Computed values

Formula  Space group  Method  Result
CCoGaY2  P4/mmm, #123  DFT (r2SCAN)  reflectance (450 nm) 52 %; reflectance (550 nm) 53 %; reflectance (633 nm) 52 %; reflectance (650 nm) 52 %
Au3Sr2  R-3m, #166  DFT (r2SCAN)  colour CIELAB (L*) 77; colour CIELAB (a*) 11; colour CIELAB (b*) 19; colour CIELAB (C*) 22